First-principles data

With DFT (PBEsol), we obtain for TiCoGeSi (Pmn21) a volume of the conventional unit cell (Z = 2) of 106.1 Å³.